First-principles data

r²SCAN gives NaAlSe2 (space group C2, monoclinic) a lowest zone-center optical phonon frequency (negative if imaginary) of 51.71 cm⁻¹, an orientationally averaged electronic relative permittivity εr,∞ of 2.830 and a n∞ (orientational average) of 1.682.
r²SCAN+rVV10 predicts that PdSn4P2 (space group P2/m, monoclinic) has a mean net atomic charge of Pd from Bader analysis of -0.81 e, a mean net atomic charge of Sn from Bader analysis of 0.65 e and a mean net atomic charge of P from Bader analysis of -0.90 e.